First-principles data

| formula | space group | case | functional | mean atomic volume [Å3/atom] |
|---|---|---|---|---|
| TiTaAl6 | P4/mmm | - | r2SCAN meta-GGA | 15.7 |
| chalcopyrite MgSiAs2 | I-42d | -2% biaxial strain in the (110) plane | r2SCAN meta-GGA | 22.8 |